Q: What does r2SCAN shifted to the HSE06 gap give for monoclinic LiSn(CO3)(PO4) (space group P2_1/m)?
A: The refractive index in the long-wavelength limit is 1.60, the electronic dielectric constant is 2.56, the real part of the complex refractive index at 589 nm is 1.61, the long-wavelength birefringence is 0.114, the double refraction for 589 nm light is 0.119 and the Abbe number is 63.

Task: estimate the r2SCAN shifted to the HSE06 gap result for cubic Tl4MnPu3O12 (space group Im-3m).
Answer: refractive index in the long-wavelength limit 2.82, electronic dielectric constant 7.96, real part of the complex refractive index at 589 nm 2.68, direct-transition absorption onset at α = 1 × 10⁴ cm⁻¹ 1.70 eV, calculated absorption threshold measured from the band-gap energy 0.14 eV and direct-transition absorption onset at α = 10 × 10⁴ cm⁻¹ 1.75 eV

Q: What does r2SCAN+rVV10 shifted to the HSE06 gap give for Ba3LuYS6 (space group R-3c)?
A: The refractive index in the long-wavelength limit is 2.29, the electronic dielectric constant is 5.23, the real part of the complex refractive index at 589 nm is 2.41, the long-wavelength birefringence is 0.100, the double refraction for 589 nm light is 0.151 and the Abbe number is 13.

Task: estimate the r2SCAN+U shifted to the HSE06 gap result for Rb3WF7 (space group P4/mbm).
Answer: refractive index in the long-wavelength limit 1.52, electronic dielectric constant 2.31, real part of the complex refractive index at 589 nm 1.53, long-wavelength birefringence 0.004, double refraction for 589 nm light 0.004 and direct-transition absorption onset at α = 1 × 10⁴ cm⁻¹ 5.87 eV

Q: What does r2SCAN+rVV10 shifted to the HSE06 gap give for rhombohedral CsPuSe2 (space group R-3m)?
A: The refractive index in the long-wavelength limit is 2.27, the electronic dielectric constant is 5.16, the real part of the complex refractive index at 589 nm is 2.49, the long-wavelength birefringence is 0.212, the double refraction for 589 nm light is 0.407 and the direct-transition absorption onset at α = 1 × 10⁴ cm⁻¹ is 2.28 eV.

Task: estimate the r2SCAN+U shifted to the HSE06 gap result for triclinic ZnCo2SbO6 (space group P1).
Answer: refractive index in the long-wavelength limit 2.13, electronic dielectric constant 4.56, real part of the complex refractive index at 589 nm 2.23, long-wavelength birefringence 0.288, double refraction for 589 nm light 0.372 and Abbe number 13

Q: What does r2SCAN shifted to the HSE06 gap give for monoclinic Ac5Ru2O12 (space group C2/m)?
A: The refractive index in the long-wavelength limit is 2.30, the electronic dielectric constant is 5.31, the real part of the complex refractive index at 589 nm is 1.98, the long-wavelength birefringence is 0.436, the double refraction for 589 nm light is 1.613 and the direct-transition absorption onset at α = 1 × 10⁴ cm⁻¹ is 1.77 eV.

Q: What does r2SCAN+rVV10 shifted to the HSE06 gap give for monoclinic Rb2NaBr3 (space group C2/c)?
A: The refractive index in the long-wavelength limit is 1.63, the electronic dielectric constant is 2.65, the real part of the complex refractive index at 589 nm is 1.65, the long-wavelength birefringence is 0.005, the double refraction for 589 nm light is 0.005 and the Abbe number is 37.